DFT results

- olivine-type Ca₂SiSe₄: r2SCAN+rVV10 with HSE06 band edges p type limit above valence band 0.06 eV
- InZnPS in R3m: r2SCAN with HSE06 band edges p type limit above valence band 0.26 eV, n type limit below conduction band 0.21 eV
- Al3O3N in R-3m: r2SCAN with HSE06 band edges p type limit above valence band 2.88 eV, n type limit below conduction band 1.32 eV
- TiCaSiO₅ in C2/c: r2SCAN with HSE06 band edges (remark: only lower bounds) p type limit above valence band 1.77 eV, n type limit below conduction band -0.25 eV
- tetragonal perovskite TiBaO₃: r2SCAN with HSE06 band edges (remark: By its imaginary polar vibration the perfect crystal would distort at 0 K, and these numbers are for the undistorted form) p type limit above valence band 0.86 eV, n type limit below conduction band -0.92 eV